DFT (PBEsol) run on ZnIn4N4S in R3m finished: unit-cell volume (hexagonal axes, Z = 3) = 484.4 Å³
SevenNet-0 (machine-learned potential) run on UCu2Ge2 in I4/mmm finished: cell volume V (Z = 2) = 169.0 Å³
MACE-MPA-0 (machine-learned potential) run on Hf2SbS in R3m finished: cell volume V (hexagonal axes) = 242.8 Å³, number of atoms in the cell = 12, volume per atom = 20.24 Å³
r2SCAN meta-GGA run on Y2Si3Al3 in Pmmm finished: volume of the conventional unit cell (Z = 1) = 147.3 Å³, volume per atom = 18.41 Å³
DFT (PBE) run on 4H-Ag finished: unit-cell volume = 71.21 Å³, number of atoms in the cell = 4, volume per atom = 17.80 Å³
r2SCANh run on YAsS in Pnma finished: conventional cell volume = 249.4 Å³, number of atoms in the cell = 12
r2SCAN+D4 run on CdZn(OH)4 in Pm finished: volume of the conventional unit cell (10 atoms) = 87.50 Å³
r2SCAN meta-GGA run on MoRu3 in P63/mmc finished: cell volume V (8 atoms) = 111.8 Å³
HSE06 hybrid DFT run on Li4AgO3 in Pmmm finished: cell volume (Z = 1) = 78.16 Å³
vdW-DF-C09 run on CdSnGe2O7 in C2 finished: volume of the unit cell = 288.0 Å³, number of atoms in the cell = 22
DFT-LDA run on Ge7C in C2/m finished: unit cell volume (32 atoms) = 627.6 Å³
r2SCAN meta-GGA run on Au3Ag4In5 in Cm finished: cell volume V = 488.4 Å³, number of formula units Z = 2
r2SCAN+rVV10 run on Mg2TiN2 in P-3m1 finished: unit cell volume (Z = 1) = 59.90 Å³
DFT (PBE) run on ordered Zr0.5Ti0.5Si2 in Amm2 finished: unit cell volume (12 atoms) = 187.0 Å³
r2SCAN meta-GGA run on CsK2Co3Se6 in C2/m finished: cell volume (Z = 2) = 532.4 Å³
r2SCAN meta-GGA run on Bi2Ge3O9 in P63/m finished: unit cell volume = 420.6 Å³, number of formula units Z = 2
r2SCAN+rVV10 run on Y2GaTe in Cmcm finished: cell volume V = 419.2 Å³, number of formula units Z = 4, volume per atom = 26.20 Å³
DFT (PBEsol) run on CaLaBiZrO6 in R3 finished: conventional cell volume (hexagonal axes, 30 atoms) = 444.2 Å³, volume per atom = 14.81 Å³
rev-vdW-DF2 run on BiNS2F6 in Cmmm finished: cell volume V (20 atoms) = 352.8 Å³
LAK run on Ge5Si2C in P3m1 finished: unit-cell volume (8 atoms) = 162.1 Å³, volume per atom = 20.26 Å³
r2SCAN meta-GGA run on LiAgVO4 in Imma finished: unit cell volume = 348.0 Å³, number of atoms in the cell = 28
DFT (PBEsol) run on Pb3SnO in Pm-3m finished: unit-cell volume (5 atoms) = 124.4 Å³
r2SCAN meta-GGA run on NbWV4 in F-43m finished: unit-cell volume (Z = 4) = 349.4 Å³
DFT (PBEsol) run on TaTiWMo in Pmmn finished: conventional cell volume = 127.9 Å³, number of atoms in the cell = 8, volume per atom = 15.99 Å³
r2SCAN+rVV10 run on Rb2BeSe2 in Ibam finished: conventional cell volume = 576.8 Å³, number of formula units Z = 4, volume per atom = 28.84 Å³
r2SCAN meta-GGA run on VCoRuGa in F-43m finished: cell volume V = 203.2 Å³, number of formula units Z = 4, volume per atom = 12.70 Å³
PET-MAD-S 1.6 (machine-learned potential) run on ordered In0.75Ga0.25Te in I-42m finished: cell volume (16 atoms) = 511.5 Å³
PET-OMAD-S (machine-learned potential) run on Heusler YCu2In finished: unit cell volume (Z = 4) = 279.5 Å³, volume per atom = 17.47 Å³
DFT (PBE) run on Y3CoB7 in Cmcm finished: unit-cell volume = 499.0 Å³, number of atoms in the cell = 44
SevenNet-l3i5 (machine-learned potential) run on Zr2MoMg in P4/mmm (remark: doubtful: it relaxed to a cell whose proportions differ from the given one's by over 8%) finished: unit cell volume (4 atoms) = 83.17 Å³, volume per atom = 20.79 Å³
RPBE run on ordered GaAs0.75P0.25 in Pmm2 finished: conventional cell volume (8 atoms) = 193.1 Å³, volume per atom = 24.14 Å³
DFT-LDA run on Pb3GeO6 in R-3 finished: unit cell volume (hexagonal axes, Z = 3) = 383.7 Å³, volume per atom = 12.79 Å³